Calculated properties

When ordered In0.75Al0.25As0.5Sb0.5 [Cmm2, no. 35] (-0.5% uniaxial strain along [010]) is calculated with HSE06, the maximum first-shell As–neighbour separation r_max is 2.683 Å and the average Poisson strain is 0.131 %. We ran r²SCAN on Al5AsGaP5 [Cm, no. 8] (-2% biaxial strain in the (001) plane) and found that its maximum first-shell As–neighbour separation r_max is 2.428 Å and its strain along the (001) plane normal is 1.218 %. When ordered In0.5GaAl0.5NAs [Pm, no. 6] (at 4 GPa) is calculated with r²SCAN, the maximum first-shell As–neighbour separation r_max is 2.498 Å and the volume change is -3.531 %.